Simulation summary

| Compound | Space group | Functional | Result |
|---|---|---|---|
| KNaCu2Te2 | P-3m1 | r2SCAN | cell volume (6 atoms) 156.7 Å³ |
| Ba2CoO4 | Pnma, no. 62 | r²SCAN+U | volume of the conventional unit cell 470.7 Å³; number of atoms in the cell 28 |
| SnGe4Pb | P3m1, no. 156 | PBEsol | cell volume (6 atoms) 165.5 Å³ |
| Si4C3Ge | P3m1, no. 156 | rVV10 | volume of the unit cell 110.0 Å³; number of atoms in the cell 8 |
| Cs2Hg3Sn2S8 | P-1, no. 2 | r²SCAN+rVV10 | volume of the unit cell 435.3 Å³; number of atoms in the cell 15 |
| MgIn3Sc4Ni2 | Amm2, no. 38 | MACE-MPA-0 (machine-learned potential) | unit cell volume 404.3 Å³; number of atoms in the cell 20 |
| BeNiAlO4 | Pnma | r²SCAN+U | volume of the unit cell (Z = 4) 233.5 Å³; volume per atom 8.340 Å³ |
| Zr2CN | C2/m, no. 12 | PBE | unit cell volume (8 atoms) 101.0 Å³ |